DFT results

According to DFT-r2SCAN, trigonal Mo₂C [P3̄1m, #162] has a resistivity rise at 300 K of 0.39 % per K, a resistivity at 77 K of 6.6 μΩ cm, a resistivity of 8nm wire along best of three axes at 300 K of 59 μΩ cm, a current weighted mean free path at 300 K of 2.3 nm, a Drude lifetime at 300 K of 4.6 fs and an electronic thermal conductivity by Wiedemann Franz at 300 K of 15 W/(m K).
At the DFT-r2SCAN level, SrNi3Ge2 [P63/mmc] shows a resistivity rise at 300 K of 0.36 % per K, a resistivity at 77 K of 2.3 μΩ cm, a resistivity of 8nm wire along best of three axes at 300 K of 15 μΩ cm, a current weighted mean free path at 300 K of 10 nm, a Drude lifetime at 300 K of 16 fs and an electronic thermal conductivity by Wiedemann Franz at 300 K of 58 W/(m K).
According to DFT-r2SCAN, RhPd4Zn5 [P4/mmm] has a resistivity rise at 300 K of 0.35 % per K, a resistivity at 77 K of 1.2 μΩ cm, a resistivity of 8nm wire along best of three axes at 300 K of 21 μΩ cm, a current weighted mean free path at 300 K of 26 nm, a Drude lifetime at 300 K of 23 fs and an electronic thermal conductivity by Wiedemann Franz at 300 K of 110 W/(m K).
According to DFT-r2SCAN, rhombohedral ZnAl [R3̄m, #166] has a resistivity rise at 300 K of 0.37 % per K, a resistivity at 77 K of 0.64 μΩ cm, a resistivity of 8nm wire along best of three axes at 300 K of 9.7 μΩ cm, a current weighted mean free path at 300 K of 17 nm, a Drude lifetime at 300 K of 11 fs and an electronic thermal conductivity by Wiedemann Franz at 300 K of 170 W/(m K).